Computed values

intermetallic BaCa2Mg (space group P4/mmm), (110) surface plane, 8.3 Å thick
functional: hybrid DFT (HSE06)
calculated band-gap energy: 0.0 eV

CdTeF6 (space group R-3)
functional: hybrid DFT (HSE06)
calculated band-gap energy: 4.5 eV

yttrium ruthenium boride (YRu2B2) (space group I4/mmm)
functional: hybrid DFT (HSE06)
calculated band-gap energy: 0.0 eV

orthorhombic bismuth tungsten oxide (space group Pca21), single point on the r2SCAN geometry
functional: LC-ωPBE
calculated band-gap energy: 8.4 eV